r²SCAN gives the Rh-Pt compound RhPt₈ (space group No. 139) an imaginary part of the interband dielectric function at 3 eV of 12 and an imaginary part of the interband dielectric function at 5 eV of 4.5.
PBEsol gives CaMnO₆Si₂ (space group No. 148) (-2% uniaxial strain along [11-20]) a maximum spin magnetic moment on a single atom of 4.291 μ_B, an elastic strain energy of 1.501 meV/atom and a uniaxial stress (+ tensile, − compressive) of -1.908 GPa.
Experimentally, BaTiO3 (P4mm) has a band gap of 3.3 eV (n-type). HSE06 predicts that orthorhombic barium titanium oxide has a computed band-gap energy of 3.7 eV.
r²SCAN predicts that the Mg-Hf-Sn compound Mg₁₄HfSn (space group No. 38) has a resistivity × MFP, worst axis of 20.9 ×10⁻¹⁶ Ω m².
r2SCAN+rVV10 predicts that CdS2O6F2 (space group P-3) has a DOS effective mass md* of the conduction band of 0.68 mₑ, an electron effective density of states (Nc) at 300 K of 1.4e+19 cm^-3, a gap to the next-higher conduction band of 2.75 eV, a hole effective mass of 4.0 mₑ, an effective hole mass for density of states calculations of 16 mₑ and an effective density of states for holes at T = 300 K of 1.6e+21 cm^-3.
r²SCAN predicts that the Sc-Mg-Ag compound ScMgAg (space group No. 189) has a minimum magnesium–silver bond distance d_min of 2.71 Å and a minimum scandium–silver bond distance d_min of 2.96 Å.
HSE06 + SOC gives the Zn₀.₄₃₇₅Hg₀.₅₆₂₅S/ZnSe heterojunction, strained to GaAs (001) a conduction-band offset (ZnSe minus Zn0.4375Hg0.5625S) of 1.137 eV, a valence-band offset (Zn0.4375Hg0.5625S minus ZnSe) of -0.221 eV, a computed bandgap of Zn0.4375Hg0.5625S of 1.402 eV and a computed bandgap of ZnSe of 2.318 eV.
HSE06 predicts that Ge₄Sn₂Te₇ (space group No. 166) has a computed Eg^SOC of 0.00 eV.
r2SCAN+rVV10 predicts that yttrium indium chloride (YInCl₄) (space group No. 15) has an electron mass parallel to the b-axis of 1.4 mₑ, an electron effective mass along c of 1.7 mₑ and an electron effective mass m* parallel to the reciprocal axis a* of 5.0 mₑ.
r²SCAN predicts that As₄Ca₅P₄ (space group No. 12) (at 600 K) has a κph of 1.6 W/mK, an isotopically pure κph of 1.6 W/mK, a κ_lat (grain size 100 nm) of 1.3 W/mK, a thermal diffusivity α (lattice only) of 0.94 mm²/s, an isochoric heat capacity per unit volume of 1.69 MJ/(m³ K) and a Cv-weighted anharmonic phonon linewidth as % of frequency of 5.2.
r²SCAN gives hafnium niobium boride (HfNbB₄) (space group No. 191) a Hf 5d PDOS at EF (states/eV/Hf atom) of 0.30, a Nb 4d PDOS at EF (states/eV/Nb atom) of 0.65 and a B 2p PDOS at EF (states/eV/B atom) of 0.084.
r2SCAN+rVV10 gives KInAs (space group C2/m) an electron mass parallel to the b-axis of 0.17 mₑ, an electron effective mass along a direction 11° from [101̄] of 0.28 mₑ and an electron m* at 21° relative to the a–b plane normal of 0.68 mₑ.
r²SCAN predicts that monoclinic silicon diphosphate (at 600 K) has a κph of 4.7 W/mK, an isotopically pure κph of 4.7 W/mK, a κ_lat (grain size 100 nm) of 4.2 W/mK, a thermal diffusivity α (lattice only) of 1.5 mm²/s, an isochoric heat capacity per unit volume of 3.14 MJ/(m³ K) and a Cv-weighted anharmonic phonon linewidth as % of frequency of 2.3.
HSE06 gives rubidium molybdenum bromide (Rb₂MoBr₆) (space group No. 225) a cell volume per atom of 34 Å³/atom.
HSE06 gives K2Pt(NO2)4Br2 (space group P21/c) a computed direct gap Eg^dir of 3.26 eV, a computed Eg^SOC of 3.07 eV and a computed SOC-corrected minimum direct gap of 3.23 eV.
r²SCAN predicts that ThTc2 (space group P63/mmc) has a plasma energy ħω_p of 3.72 eV, a vF,rms of 3.76 ×10⁵ m/s, an electrical resistivity times electron MFP of 14.0 ×10⁻¹⁶ Ω m², a lowest free-carrier plasma energy of 2.46 eV, a largest intraband plasma frequency of 4.22 eV and a resistivity–mean free path product along the best axis of 11.3 ×10⁻¹⁶ Ω m².